| Formula | Space group | Method | Cell volume V [Å³] | Number of formula units Z |
|---|---|---|---|---|
| B3Ca2Pt6 | P-6m2 | r2SCAN | 163.0 | 1 |
| GeO8Si3 | Pmmm | PBEsol | 99.01 | 1 |